With r2SCAN+U, we obtain for trigonal VMgBaF₆ (P-31c, No. 163) a formation energy per atom of -3.7 eV/atom.
With DFT-r2SCAN, we obtain for orthorhombic ZrSr₂O₄ (Pbam, No. 55) a Fröhlich polaron binding energy E_p (hole) of 338 meV and an electron Fröhlich polaron binding energy of 180 meV.
Calculations on the (21-34) face of rhombohedral SnInTe₂ (R-3m, No. 166) with r2SCAN+rVV10 yield a specific surface energy of 0.4 J/m^2.
Calculations on the (110) face of cubic Rh₂MnZr (Fm-3m, No. 225) (4.4 Å thick film) with DFT-PBEsol yield a magnetic moment per atom of 1.1 μ_B/atom.
Calculations on β-KBH₄ with optB86b-vdW yield a formation energy per atom of -0.4 eV/atom. As measured, KBH4 (Fm-3m) has a formation enthalpy of -0.3928 eV/atom (298 K).
With DFT-PBEsol, we obtain for rhombohedral Al₂In₃As₃Sb₂ (R3m, No. 160) (biaxially strained by +1.5% in the (10-10) plane) a cell volume per atom of 29 A^3/atom.
Calculations on monoclinic NbMnLaSrO₆ (Pc, No. 7) with DFT-HSE06 yield a theoretical direct band gap of 3.44 eV.
Calculations on KMnSb (P4/nmm) with r2SCAN+rVV10 yield a u_rms,∥c(K, 298 K) of 0.140 angstrom, a root-mean-square displacement of potassium perpendicular to the c axis at 298 K of 0.133 angstrom, a u_rms,∥c(Mn, 298 K) of 0.117 angstrom, a root-mean-square displacement of manganese perpendicular to the c axis at 298 K of 0.111 angstrom, a u_rms,∥c(Sb, 298 K) of 0.116 angstrom and a root-mean-square displacement of antimony perpendicular to the c axis at 298 K of 0.102 angstrom.
Calculations on monoclinic Cu₂CaSr₃O₆ (Cm, No. 8) (evaluated at temperature T = 600 K) with DFT-r2SCAN yield a median phonon mean free path for heat conduction of 12 nm, a median group velocity of heat-carrying phonons of 3.3 km s⁻¹ and a median lifetime of heat-carrying phonons of 3.5 ps.
Calculations on monoclinic Cr₈InCd₃AsSe₃S₁₂ (Pm, No. 6) with DFT-HSE06 yield a theoretical electronic band gap of 1.3 eV.
With DFT-r2SCAN, we obtain for orthorhombic IrNiLaCa (Amm2, No. 38) a K_0 of 54 GPa.
Calculations on Y2MnC2 (C2/m) with DFT-r2SCAN yield a Drude plasma energy ħΩ_p of 1.89 eV, a square root of the mean-square Fermi velocity of 2.80 ×10⁵ m/s, a figure of merit ρ_0λ of 41.1 ×10⁻¹⁶ Ω m², an ω_p,min of 1.51 eV, a maximum plasma frequency of 2.07 eV and a figure of merit ρλ along the optimal transport axis of 36.1 ×10⁻¹⁶ Ω m².
Calculations on tetragonal Co₂La₂O₇ (I-4, No. 82) with r2SCAN+U yield a magnetic moment per atom of 0.0 μ_B/atom.
Calculations on orthorhombic Ni₄Si (Cmmm, No. 65) with DFT-r2SCAN yield a K_0 of 230 GPa.
Calculations on orthorhombic GaZnON (Pmc2₁, No. 26) with DFT-r2SCAN yield a high-frequency relative permittivity of 5.06, an ionic permittivity of 5.39, an index of refraction (n) of 2.25, a birefringence δ of 0.038, a below-gap reflectance of 0.148 and an α_el of 6.42 Å³ per formula unit.
With DFT-r2SCAN, we obtain for the (001) face of orthorhombic Au₄CaSi₂ (Cmmm, No. 65) (CaAu₂ termination above Au₂Si₂) a workfunction of 4.0 eV.
Calculations on HfMo2O5 (P-1) with DFT-r2SCAN yield a calculated density of 8.33 g cm⁻³, a decomposition energy (negative if stable) of 52 meV/atom and an atomization energy per atom of 6.54 eV/atom.
With r2SCAN+U+rVV10, we obtain for monoclinic MnCs₂I₂Cl₂ (C2/m, No. 12) an electron mass parallel to the b-axis of 0.79 mₑ, an effective mass of electrons at an angle of 2° to the crystallographic c axis of 4.2 mₑ and a m_e* at 2° from the (100) plane normal of 6.8 mₑ.
Calculations on monoclinic HfZrO₄(001) [ferroelectric hafnia (100)] with a Li(100) overlayer with r2SCAN+rVV10 with HSE06 band edges (remark: this method failed a lab check: a barrier's change between two metals on one substrate) yield a Schottky barrier height for electrons of 0.81 eV and a Schottky barrier height for holes of 4.91 eV.
Calculations on Ca6Mg5Al (Immm) with DFT-r2SCAN yield a shear elastic modulus of 17.6 GPa, a Young's modulus E of 43.7 GPa, a Poisson ratio of 0.24, a calculated density of 1.78 g cm⁻³, a bulk modulus of 28.4 GPa and a universal anisotropy index A^U of 3.2.
Calculations on orthorhombic Ni₅RhWTa (Amm2, No. 38) with DFT-PBEsol yield a formation energy per atom of -0.3 eV/atom.
With r2SCAN+D4, we obtain for tellurium replacing sulfur (Te_{S}) (next to 1 Ba and 5 Sr) in orthorhombic Sr₃BaS₄ (Cmmm, No. 65) (substituted fraction x = 1/16) a theoretical largest spacing between adjacent energy levels near the Fermi level of 2.602 eV and a theoretical energy gap between occupied and unoccupied states of 2.602 eV.
With DFT-r2SCAN, we obtain for V3Ni12Al (P4/mmm) a PDOS(E_F) of vanadium 3d orbitals per eV per atom of V of 1.92, a PDOS(E_F) of nickel 3d orbitals per eV per atom of Ni of 0.44 and a PDOS(E_F) of aluminum 3p orbitals per eV per atom of Al of 0.26.
With OFR2, we obtain for monoclinic Sn₂AgAu₈ (C2/m, No. 12) (remark: doubtful: it includes the strain energy of another functional's geometry) a formation energy per atom of 0.0 eV/atom.
With r2SCAN+rVV10 shifted to the HSE06 gap, we obtain for monoclinic InYGeS₄ (P2₁, No. 4) a theoretical onset–gap separation (E_onset − E_gap) of 0.35 eV, a direct absorption onset at α = 10 μm⁻¹ of 3.10 eV, a 589 nm absorption coefficient due to k-conserving transitions of 0.00 per μm and an ideal solar cell efficiency for a 0.5 μm thick absorber with direct absorption only of 12.1 %.
Calculations on trigonal TiZrSe₂Te₂ (P3m1, No. 156) (uniaxially strained by -1% along [11-20]) with rVV10 yield a lowest q = 0 optical phonon frequency ν_opt (minus sign if imaginary) of 23.75 cm⁻¹.
With r2SCAN+rVV10, we obtain for monoclinic C₄H₈BNaO₄ (C2/c, No. 15) a bulk modulus divided by modulus of rigidity of 1.99, a longitudinal speed of sound of 3.82 km s⁻¹, a speed of sound (transverse waves) of 2.09 km s⁻¹, an average sound velocity of 2.34 km s⁻¹, a Debye temperature (Θ_D) of 339 K and a minimum lattice thermal conductivity of 1.1 W/(m·K).
Calculations on the (110) face of Heusler AlTiZr₂ (7.2 Å thick film) with r2SCAN+D3(BJ)-ATM yield a specific surface energy of 1.9 J/m^2.
Calculations on C10H10Li2O8S2 (P21/c) with r2SCAN + SOC yield a valence-band spin splitting of 0.00 meV, a coefficient α of the SOC-induced valence-band spin splitting of 0.00 eV Å, a spin-splitting energy ΔE (CB) of 0.00 meV and a spin-splitting coefficient α_CB of 0.00 eV Å.
With r2SCAN+SOC, we obtain for the (001) face of orthorhombic AgMgBa (Pnma, No. 62) (4.5 Å thick film) (remark: doubtful: it includes the strain energy of another functional's geometry) a specific surface energy of 0.5 J/m^2.
Calculations on triclinic C₄H₁₄MnN₈O₆ (P-1, No. 2) with r2SCAN+rVV10 yield an average Mn Bader charge of 1.59 e, an average C Bader charge of 1.26 e, an average O Bader charge of -1.29 e, an average N Bader charge of -0.85 e and an average H Bader charge of 0.56 e.
With r2SCAN+rVV10, from the optical spectrum, we obtain for cubic La₄Se₃S (Pm-3m, No. 221) a plasma frequency ω_p of the free electrons of 5.52 eV.